First-principles data

Li3Ni2F7 in Cmc21; r2SCAN+U; electrons per atom (filled shells, Ni 3d): 8.2; band centre from the valence band top (filled shells, Ni 3d): -1.61 eV; electrons per atom (filled shells, F 2p): 5.8; band centre from the valence band top (filled shells, F 2p): -2.98 eV